formula; symmetry; functional; remark; result
AlGa3BP5; R3m; DFT-HSE06; -; cell volume (hexagonal axes, 30 atoms) 560.2 Å³
Pt2LaMgP2; P-3m1; PET-OMat-S (machine-learned potential); -; "cell volume V 114.1 Å³; number of formula units Z 1"
CuIn3; P21/m; PET-OMAD-S (machine-learned potential); doubtful; "volume of the conventional unit cell 168.3 Å³; number of formula units Z 2"
BiTlS2; R3m; DFT-r2SCAN; -; cell volume V (hexagonal axes, Z = 3) 331.2 Å³
Lu2Ir3Si; R-3m; DFT-r2SCAN; -; "cell volume (hexagonal axes) 301.5 Å³; number of atoms in the cell 18"
SrLaFe2O5; P4/mmm; PET-OMat-S (machine-learned potential); -; volume of the conventional unit cell (Z = 1) 122.8 Å³
Co8TaHf2Sc; R3m; DFT-r2SCAN; -; conventional cell volume (hexagonal axes, Z = 3) 481.3 Å³
Nb2TaO5; P-1; DFT-r2SCAN; -; "cell volume V 1047 Å³; number of atoms in the cell 80"
Ba2AcBiO6; P21/c; DFT-r2SCAN; -; "cell volume V 353.6 Å³; number of atoms in the cell 20; volume per atom 17.68 Å³"
ferroelastic Pb3P2O8; -; r²SCANh; -; "unit cell volume 742.6 Å³; number of atoms in the cell 52; volume per atom 14.28 Å³"
CsNaPo; P4/nmm; PET-MAD-S 1.6 (machine-learned potential); -; "cell volume 255.2 Å³; number of formula units Z 2"
Ga3LaMg4; P4/mmm; DFT-HSE06; -; "volume of the unit cell 182.2 Å³; number of formula units Z 1"
Al2Ga3ScN6; P-4m2; PET-OMAD-S (machine-learned potential); -; "volume of the unit cell (Z = 1) 138.2 Å³; volume per atom 11.52 Å³"
GaAlK2Se4; I-4; MS-PBEl; -; cell volume V (16 atoms) 485.6 Å³
GaCa3N3; P4/mmm; PET-MAD-S 1.6 (machine-learned potential); -; "unit-cell volume 114.3 Å³; number of formula units Z 1; volume per atom 16.32 Å³"
Nb2C2H; P63/mmc; DFT-r2SCAN; -; "unit cell volume 94.50 Å³; number of formula units Z 2"
Ti4CN3; Pm-3m; PET-OMat-S (machine-learned potential); -; cell volume V (Z = 1) 77.99 Å³
Mo2Ru2CN; Imm2; PET-OMAD-S (machine-learned potential); -; "conventional cell volume 140.0 Å³; number of atoms in the cell 12"
Cs3Ag2F7; I4/mmm; DFT-r2SCAN; -; unit-cell volume (24 atoms) 461.3 Å³
IrTbSi; Pnma; DFT-r2SCAN; -; "volume of the conventional unit cell 215.5 Å³; number of formula units Z 4"
Co7TaTiHf5CaSb8; R3m; DFT-r2SCAN; -; "unit cell volume (hexagonal axes) 1315 Å³; number of atoms in the cell 69; volume per atom 19.06 Å³"
Nb2TaTi; Fm-3m; r²SCAN+SOC; -; "unit cell volume 284.0 Å³; number of formula units Z 4"
SnPt6Nb; P4/mmm; PET-OMat-S (machine-learned potential); -; "unit cell volume (8 atoms) 131.3 Å³; volume per atom 16.41 Å³"
rocksalt NaBr; -; DFT (LDA); -; "unit cell volume 194.1 Å³; number of atoms in the cell 8"